{"formula": "LuCu2O4 (1 0 1)", "sg": "I4_1/a, No. 88", "case": "O-terminated, with LuO beneath", "xc": "r2SCAN", "workfunction [eV]": 4.89}
{"formula": "PdIn", "case": "slab cut parallel to the (001) plane, ~10 Å thick, outermost In replaced by Cd", "xc": "PBEsol", "workfunction [eV]": 4.51}